distorted inverse spinel lithium copper vanadate, (123) facet, O-terminated, with a half-occupied layer of Li, V, 2 O, O, O, LiCu2 and O beneath by r2SCAN → atom-projected moment m of the Cu atoms closest to the surface 0.60 Bohr magnetons